Task: estimate the PET-OMat-S (machine-learned potential) result for HfZrAg (space group I4mm).
Answer: bulk elastic modulus 101 GPa

Task: estimate the r²SCAN+U result for ordered Ba0.5Sr0.5FeO3 (space group P4/mmm).
Answer: abs. cross section per particle volume (small sphere in water, 400–700 nm) 18 μm²/μm³ and abs. cross section per particle volume (small sphere in water, 700–1350 nm) 15 μm²/μm³